Computed values

LiAlGe₂N₄ (I4̄2m, tetragonal) by r2SCAN → incompressibility 176 GPa
Zr₂IrGa (P2₁/m, monoclinic) by r2SCAN → C46 -4.3 GPa
BaCa₄O₅ (C2/m, monoclinic) by PBEsol (remark: doubtful) → orientationally averaged effective hole mass (harmonic average) 1.009 m0
KBaPdTaO6 (Pnnm) by r2SCAN+rVV10 → total magnetic moment per atom 0.00 μB/atom
LiAlI₄ (I4̄, tetragonal) by Hartree-Fock+SOC → mean atomic volume 52.1 Å^3/atom
güggenite (Cu₂MgO₃), (1 0 0) surface, terminated by Cu₂MgO₃ over Cu₂MgO₃, from the bulk band edges by HSE06 → E_vac − E_VBM 5.63 eV
W₂NiC₂ (Imm2, orthorhombic) by r2SCAN (remark: the magnetic order is undecided) → total magnetic moment per atom 0.12 μB/atom
bcc Ta by PBE → isotropic shear modulus 64.9 GPa, isotropic modulus of elasticity E 175 GPa, isotropic Poisson's ratio 0.351, elastic modulus C11 265 GPa, elastic modulus C12 162 GPa, elastic modulus C13 162 GPa; vs experiment: shear modulus = 68.61 GPa (cubic, 298 K), Young's modulus = 190 GPa (bcc, 293 K), Poisson's ratio = 0.35 (annealed), C11 = 267 GPa (bcc), C12 = 161 GPa (bcc, single crystal, 298 K)
tetragonal Al₂S₃ (0 0 1) surface, terminated by 2 S over 2 Al by r2SCAN → energy of filled surface states above the top of the valence band 0.17 eV, isotropic part of the surface stress tensor (positive for tension) 1.3 N/m
FeRuIr₃ (C2/m, monoclinic) by r2SCAN → calculated bandgap energy 0.00 eV
LiCrGeS₃ (P2₁/m, monoclinic) by r2SCAN+rVV10 → total magnetic moment per atom 0.00 μB/atom
Zr₄ON (1 0 1) surface (I4₁md, tetragonal), terminated by Zr over Zr₂O, Zr and N and, on the other side, terminated by O over Zr by r2SCAN → surface energy averaged over both terminations 1.67 J/m2, mean tensile surface stress τ (in-plane average) 1.5 N/m
Tl3CeY2Te6 (C2/m) by r2SCAN+rVV10 → mean atomic volume 35.0 Å^3/atom
LaAg₂SnSi (I4mm, tetragonal) by r2SCAN → shear elastic modulus 45.0 GPa, modulus of elasticity in tension 114 GPa, lateral contraction ratio ν 0.27, mass per unit volume 7.52 g/cm³, bulk modulus −V(∂P/∂V) 83.6 GPa, Ranganathan–Ostoja-Starzewski anisotropy index 0.23
Nb6O (C2/m), (010) surface, ending in half a plane of Nb2O over 2 Nb by r2SCAN → isotropic part of the surface stress tensor (positive for tension) 3.0 N/m
Li₄TaN₃ (Ibca, orthorhombic), temperature: 300 K by r2SCAN → phononic part of the thermal conductivity for heat flow along the crystallographic a axis 6.8 W/mK, lattice thermal conductivity along the b axis 6.5 W/mK, lattice thermal conductivity along the c axis 6.2 W/mK
a-Zr–Si (66 at.% Zr and 34 at.% Si) by r2SCAN (remark: a learned potential made the glass) → harmonic heat capacity at 100 K 0.202 J/(g K), harmonic heat capacity at 150 K 0.265 J/(g K), harmonic heat capacity at 200 K 0.298 J/(g K), harmonic heat capacity at 250 K 0.317 J/(g K), harmonic heat capacity at room temperature 0.328 J/(g K), harmonic heat capacity at 400 K 0.340 J/(g K)
In₃GaO₆ (R3̄, rhombohedral), Ga-on-In antisite defect (Ga(In)) by r2SCAN with HSE06 band edges → number of unpaired spins in charge state +2 0.00, number of unpaired spins in charge state +1 1, number of unpaired spins in charge state 0 0.00
FeTaF₆ (Fm3̄m, cubic) by PET-OMat-S (machine-learned potential) → mean atomic volume 16.9 Å^3/atom
PbPdIrO6 (P-31c) by r2SCAN → n-type DOS effective mass 20 m0, N_C (300 K) 2.3e+21 per cm³, ΔE to next CB (same spin) 0.05 eV, hole effective mass 0.49 m0, effective hole mass for density of states calculations 1.1 m0, effective density of states in the valence band at room temperature 2.8e+19 per cm³
La₆RuIr₂Cl₃ (C2/m, monoclinic) by r2SCAN+rVV10 → La 5d PDOS at E_F (states/eV/La atom) 0.48, La 4f PDOS at E_F (states/eV/La atom) 0.039, Ru 4d PDOS at E_F (states/eV/Ru atom) 0.084, Ir 5d PDOS at E_F (states/eV/Ir atom) 0.057, Cl 3p PDOS at E_F (states/eV/Cl atom) 0.029
Y₃RhO₆ (R3̄, rhombohedral), temperature: 300 K by r2SCAN → phonon frequency below which 50% of the heat is carried 63 cm^-1, phonon frequency below which 90% of the heat is carried 164 cm^-1
Y₃ScO₆ (R3̄, rhombohedral) by r2SCAN → average second-order on-site IFC of Y atoms 257 N/m, average second-order on-site IFC of Sc atoms 254 N/m, average second-order on-site IFC of O atoms 171 N/m
La4RuRh2 (C2/m), 99Ru Mössbauer spectrum by r2SCAN → isomeric shift of ruthenium referred to Ru metal 0.00 mm/s, Ru Mössbauer quadrupole coupling constant e²qQ -0.52 mm/s, EFG V_zz (Ru) -6.67 ×10²¹ V/m², asymmetry parameter of the electric field gradient at Ru 0.90